DFT results

According to r2SCAN, Ba2Pt3RuO12 in R-3m has a magnitude of the Pt spin magnetic moment with spin-orbit coupling of 0.04 Bohr magnetons, a magnitude of the Ru spin magnetic moment with spin-orbit coupling of 0.99 Bohr magnetons and a net spin moment with SOC of 1.55 μB per formula unit.